At the PET-OMat-S (machine-learned potential) level, Pb4S2SeTe (space group C2/m) shows a cell volume (16 atoms) of 476.1 Å³.